| compound | symmetry | method | remark | result |
|---|---|---|---|---|
| Y5Ag2Si2 | Cmce | r²SCAN | - | magnetic moment per formula unit 0.00 μB |
| hexagonal Al1 As2 In1 Mg1 Te1 | #186 | r²SCAN+rVV10 | - | magnetic moment 0.00 μB/formula unit |
| hexagonal Bi2 Ga2 Mg1 Se1 | #194 | rev-vdW-DF2 | - | net moment 0.00 μB/formula unit |
| cubic Ca6 S8 Zr1 | #225 | r²SCAN | - | total magnetic moment per formula unit 0.00 μB |
| tetragonal Ni5 Pt1 | #123 | WC | - | magnetic moment 3.46 μB/formula unit |
| orthorhombic Mo2 Se8 Ti1 V1 | #25 | r²SCAN+D3(BJ) | another spin order may be lower | total moment μ_tot 0.80 μB per formula unit |
| monoclinic H6 Li1 Mo1 Ta2 | #12 | r²SCAN | - | total spin moment per formula unit 0.00 μB |
| tetragonal Ag1 As1 S4 Tl2 | #121 | r²SCAN+rVV10 | - | magnetic moment 0.00 μB per formula unit |
| trigonal Br6 Ca1 Mg2 | #162 | r²SCAN+rVV10 | - | magnetic moment 0.00 μB per formula unit |
| monoclinic Ba1 Co4 P10 Si2 | #12 | r²SCAN | - | total spin moment 0.00 μB/formula unit |
| rhombohedral B2 Hf1 O6 Sr1 | #148 | HSE06 | - | net moment 0.00 μB/formula unit |
| monoclinic C2H6Te2 | #15 | r²SCAN+D4 | - | total spin moment 0.00 μB per formula unit |
| CdMnP | P4/nmm | PBEsol | - | total moment μ_tot 0.39 μB per formula unit |
| triclinic Ag2 Li1 Ni1 O3 | #1 | r²SCAN | another spin order may be lower | magnetic moment 1.00 μB/formula unit |
| BaYCuTe3 | Cmcm | r²SCAN+rVV10 | - | total magnetization per formula unit 0.00 μB |
| orthorhombic Si2O3(OH)2·2H2O | #43 | r²SCAN+rVV10 | - | net magnetic moment 0.00 μB per formula unit |
| tetragonal Ag1 Hg1 Pd4 Y1 | #119 | r²SCAN | - | magnetic moment 0.00 μB/formula unit |
| orthorhombic Cu2 Ge1 Mn1 S4 | #31 | r²SCAN | - | net moment 0.00 μB/formula unit |
| CrTaO4 | I41md | PBE+U | - | total moment μ_tot 3.0 μB per formula unit |
| rhombohedral Co15 Mn2 Y2 | #166 | r²SCAN | - | magnetic moment 31.50 μB per formula unit |
| Fe2S2O9 | Fdd2 | r²SCAN | - | total magnetic moment per formula unit 0.00 μB |
| orthorhombic Fe1 Ir6 Ta1 | #51 | PBEsol | not the ground state | magnetic moment 3.34 μB/formula unit |
| triclinic Al1 Mn1 S2 Sc1 Se2 | #1 | PBEsol | another spin order may be lower | total spin moment 5.00 μB per formula unit |
| LaAsS | Pnma | r²SCAN+D4 | - | magnetic moment per formula unit 0.00 μB |